First-principles data

- AgPtO2 (space group No. 10), sulfur incorporated on the oxygen sublattice, Wyckoff position 2n (0.41, 0.5, 0.77), in equilibrium with the host's decomposition products: r2SCAN with HSE06 band edges midgap formation energy 3.50 eV
- Ag2PSe3 (space group P212121), O on Se's site, site 4a at 0.24 0.2 0.79, in the growth that favours it most: r2SCAN with HSE06 band edges midgap formation energy 0.80 eV
- ordered AlSb0.75As0.25 (space group No. 215), arsenic on the antimony site, in the growth regime where the defect forms most readily: r2SCAN+rVV10 with HSE06 band edges midgap formation energy 0.04 eV
- AgZn3InS5 (space group No. 1), fluorine incorporated on the sulfur sublattice, at (0.39, 0.02, 0.99) on Wyckoff site 1a, growth optimized to form this defect: r2SCAN with HSE06 band edges (remark: further charges may be stable) midgap formation energy 1.25 eV